DFT-r2SCAN predicts that Zr3ZnAl (Cmcm) has a resistivity times mean free path along worst axis of 62.1 ×10⁻¹⁶ Ω m².